First-principles data

1. ZnSb2 in Pna21: r2SCAN meta-GGA ε_∞ 12.81
2. tetragonal Na₆CdTe₄ in P4̄2m, #111: r2SCAN meta-GGA ε_∞ 4.62
3. orthorhombic ordered In₀.₅Ga₀.₅Se in Pmn2₁, #31: r2SCAN meta-GGA ε_∞ 10.18
4. monoclinic RbNaSiO₃ in P2₁, #4: r2SCAN meta-GGA ε_∞ 2.53, lowest zone-centre optical mode frequency 40 cm⁻¹, maximum zone-center phonon frequency with LO-TO splitting 1095 cm⁻¹, mean polar phonon frequency 94 cm⁻¹
5. monoclinic Na₂TiO₃ in C2/c, #15: r2SCAN meta-GGA ε_∞ 3.06, lowest zone-centre optical mode frequency 150 cm⁻¹, maximum zone-center phonon frequency with LO-TO splitting 859 cm⁻¹, lowest polar phonon frequency 152 cm⁻¹, birefringence Δn at zero frequency 1.89
6. monoclinic HgAlS₂ in C2/m, #12: r2SCAN meta-GGA ε_∞ 5.89
7. NaLi5Sb2 in P4/mmm: r2SCAN meta-GGA ε_∞ 8.23, lowest zone-centre optical mode frequency 63 cm⁻¹, maximum zone-center phonon frequency with LO-TO splitting 379 cm⁻¹, mean polar phonon frequency 90 cm⁻¹
8. monoclinic LiV₂O₆H in P2/c, #13: r2SCAN meta-GGA ε_∞ 5.05